Calculated properties

* ZnLaPO (P4/nmm, No. 129): r²SCAN + SOC valence spin splitting 0.00 meV, valence spin splitting coefficient α 0.00 eV Å, conduction spin splitting 0.00 meV, conduction spin splitting coefficient α 0.00 eV Å
* Ba2AgGaSe5 (Cmc21): r²SCAN + SOC valence spin splitting 0.00 meV, conduction spin splitting 0.00 meV
* ZrPbK₂S₄ (P2/m, No. 10): r²SCAN + SOC valence spin splitting 0.00 meV, valence spin splitting coefficient α 0.00 eV Å, conduction spin splitting 0.00 meV, conduction spin splitting coefficient α 0.00 eV Å
* SrSI (C2/m, No. 12): r²SCAN + SOC valence spin splitting 0.00 meV, valence spin splitting coefficient α 0.00 eV Å, conduction spin splitting 0.00 meV, conduction spin splitting coefficient α 0.00 eV Å
* LiSb₂F₇ (Pnma, No. 62): r²SCAN + SOC valence spin splitting 0.00 meV, valence spin splitting coefficient α 0.00 eV Å, conduction spin splitting 0.00 meV, conduction spin splitting coefficient α 0.00 eV Å
* NaP₄N₇ (Pmn2₁, No. 31): r²SCAN + SOC valence spin splitting 0.00 meV, conduction spin splitting 0.00 meV
* ZrBa₄As₄ (P4₂/nmc, No. 137): r²SCAN + SOC valence spin splitting 0.00 meV, valence spin splitting coefficient α 0.00 eV Å, conduction spin splitting 0.00 meV, conduction spin splitting coefficient α 0.00 eV Å
* Rb₂Ga₂O₉P₂ (P-1, No. 2): r²SCAN + SOC valence spin splitting 0.00 meV, valence spin splitting coefficient α 0.00 eV Å, conduction spin splitting 0.00 meV, conduction spin splitting coefficient α 0.00 eV Å
* C₅H₆OS₂ (P2₁/c, No. 14): r²SCAN + SOC valence spin splitting 0.00 meV, valence spin splitting coefficient α 0.00 eV Å, conduction spin splitting 0.00 meV, conduction spin splitting coefficient α 0.00 eV Å
* C16H16N2O4 (P-1): r²SCAN + SOC valence spin splitting 0.00 meV, valence spin splitting coefficient α 0.00 eV Å, conduction spin splitting 0.00 meV, conduction spin splitting coefficient α 0.00 eV Å
* BiMg2AlO6 (R3): r²SCAN + SOC valence spin splitting 10 meV, conduction spin splitting 0.00 meV
* Tc₂AgLiO₈ (P-3m1, No. 164): r²SCAN + SOC valence spin splitting 0.00 meV, valence spin splitting coefficient α 0.00 eV Å, conduction spin splitting 0.00 meV, conduction spin splitting coefficient α 0.00 eV Å